Computed values

SevenNet-0 (machine-learned potential) predicts that the hafnium cobalt nickel silicide HfCoNiSi2 (space group C2) has a cell volume of 405.6 Å³ and a number of atoms in the cell of 30.
r2SCAN+rVV10 gives ZrPt2Se3Te3 (space group P3m1) a cell volume of 220.5 Å³ and a number of formula units Z of 1.
PET-OMat-S (machine-learned potential) gives the Ni-Cu compound NiCu (space group R-3m) a cell volume (hexagonal axes, 12 atoms) of 134.5 Å³.
PET-OMat-S (machine-learned potential) gives ErLuV2O8 (space group I-4) a cell volume of 281.9 Å³, a number of formula units Z of 2 and a volume per atom of 11.74 Å³.
r²SCAN gives GeF4 (space group Cmce) a cell volume (Z = 4) of 243.2 Å³.
GGA-PBEsol gives BaRhGe3 (space group Fmm2) a cell volume (Z = 4) of 412.8 Å³.
GGA-PBEsol gives Al4PAs2Sb (space group Cm) a cell volume of 383.4 Å³ and a number of formula units Z of 2.
PET-OMAD-S (machine-learned potential) predicts that the titanium indium nitride Ti3InN (space group Pmmm) has a cell volume of 73.32 Å³ and a number of formula units Z of 1.
r²SCAN gives CsTi4Ge2Si2Te4 (space group C222) a cell volume (26 atoms) of 659.1 Å³.
PET-OMAD-S (machine-learned potential) predicts that V6SbN2 (space group P312) has a cell volume of 117.3 Å³ and a number of formula units Z of 1.
r²SCAN gives manganese nickel nitride (Mn3NiN) (space group I4/mcm) a cell volume (Z = 4) of 233.6 Å³.
SevenNet-0 (machine-learned potential) predicts that the hafnium tungsten vanadium carbide HfWVC2 (space group R3m) has a cell volume (hexagonal axes, Z = 3) of 183.6 Å³ and a volume per atom of 12.24 Å³.